Calculated properties

According to GGA-PBE, In3GaAl2As2Sb4 in Cm has a unit cell volume of 740.9 Å³ and a number of atoms in the cell of 24.
At the r²SCAN+rVV10 level, Mo4 Rh1 V5 in P4/mmm shows a unit cell volume (Z = 1) of 140.7 Å³.
According to MACE-MPA-0+D3(BJ) (machine-learned potential), Bi1 Cu1 O1 Se1 in P4/nmm has a unit cell volume of 136.5 Å³ and a number of formula units Z of 2.
At the r²SCAN+U level, Fe1 Ga4 Mg1 O8 in Cm shows a unit cell volume (28 atoms) of 292.0 Å³ and a volume per atom of 10.43 Å³.
According to r²SCAN, Al4 Ga1 Zn1 in Cmcm has a unit cell volume of 406.1 Å³ and a number of formula units Z of 4.
According to r²SCAN, Ni1 Ta1 V1 in Cmcm has a unit cell volume (24 atoms) of 333.1 Å³ and a volume per atom of 13.88 Å³.
According to PBEsol+D3(BJ), Cs2NaLaBr4Cl2 in I4/mmm has a unit cell volume (20 atoms) of 680.5 Å³ and a volume per atom of 34.02 Å³.
According to SevenNet-0 (machine-learned potential), HfTi2N2O in I4mm has a unit cell volume of 125.0 Å³, a number of atoms in the cell of 12 and a volume per atom of 10.42 Å³.
According to r²SCAN, GaWN3 in Cc has a unit cell volume of 332.0 Å³ and a number of formula units Z of 4.
At the PET-OMat-S (machine-learned potential) level, La9 Ni2 Sn3 in P-3m1 shows a unit cell volume of 438.4 Å³ and a number of atoms in the cell of 14.
At the r²SCAN+rVV10 level, delta-tripotassium hexafluoroaluminate shows a unit cell volume of 611.2 Å³ and a number of formula units Z of 4.
According to PET-MAD-S 1.6 (machine-learned potential), Hg4 Mg1 S2 Se3 in Imm2 has a unit cell volume (20 atoms) of 551.7 Å³.
According to GGA-PBE, I1 Na1 O4 in F-43m has a unit cell volume (24 atoms) of 571.4 Å³.
According to r²SCAN+U, Co2 O6 Sb1 Zn1 in P1 has a unit cell volume (10 atoms) of 106.3 Å³.
According to HSE12s, Re1 W8 in I4/mmm has a unit cell volume (18 atoms) of 281.1 Å³ and a volume per atom of 15.62 Å³.
According to TPSS, vacancy-ordered double perovskite caesium hafnium chloride has a unit cell volume (Z = 4) of 1278 Å³.
According to PET-OMAD-S (machine-learned potential), GeSiO4 in P21212 has a unit cell volume of 101.4 Å³ and a number of formula units Z of 2.
At the MACE-MPA-0 (machine-learned potential) level, Al4 Co1 Fe2 Mn5 in I4mm shows a unit cell volume of 293.2 Å³, a number of formula units Z of 2 and a volume per atom of 12.22 Å³.
According to rev-vdW-DF2, Al1 B2 N3 in P3m1 has a unit cell volume (12 atoms) of 105.1 Å³ and a volume per atom of 8.757 Å³.
At the r²SCAN+D3(BJ)-ATM+SOC level, As1 N1 Nb3 in Pm-3m shows a unit cell volume of 74.05 Å³, a number of formula units Z of 1 and a volume per atom of 14.81 Å³.
At the PET-OMAD-S (machine-learned potential) level, Ga3 Ir2 Pd1 in P4/mmm shows a unit cell volume (Z = 1) of 83.97 Å³.
At the GGA-PBEsol level, As2 Ca3 Mg1 N6 in P1 shows a unit cell volume of 169.9 Å³ and a number of formula units Z of 1.
At the GGA-PBE level, Heusler TiCo2Sn in Fm-3m shows a unit cell volume of 225.7 Å³ and a number of formula units Z of 4.
At the r²SCAN level, Pb2P2S6 in P21/c shows a unit cell volume (20 atoms) of 477.4 Å³ and a volume per atom of 23.87 Å³.
According to GGA-PBEsol, zinc molybdenum oxide in C2/c has a unit cell volume of 271.8 Å³ and a number of formula units Z of 4.
At the LDA level, titanium trialuminide in Pmm2 shows a unit cell volume of 61.35 Å³ and a number of formula units Z of 1.
According to PET-OMAD-S (machine-learned potential), B1 La1 N1 Rh1 in P4/nmm has a unit cell volume (Z = 2) of 110.5 Å³.
At the PET-MAD-S 1.6 (machine-learned potential) level, Cd1 Pb1 Se2 in I-42d shows a unit cell volume (16 atoms) of 542.5 Å³ and a volume per atom of 33.90 Å³.
At the PET-OMat-S (machine-learned potential) level, Cd3 Ni1 in Pm-3m shows a unit cell volume of 72.81 Å³ and a number of atoms in the cell of 4.
At the GGA-PBE level, Er2 Os3 W1 in P63/mmc shows a unit cell volume of 219.6 Å³ and a number of formula units Z of 2.
According to r²SCAN, Al1 As4 B1 In2 in Amm2 has a unit cell volume of 368.1 Å³ and a number of atoms in the cell of 16.
According to PET-OMAD-S (machine-learned potential), As1 Ga1 In2 P2 in P3m1 has a unit cell volume (6 atoms) of 147.3 Å³.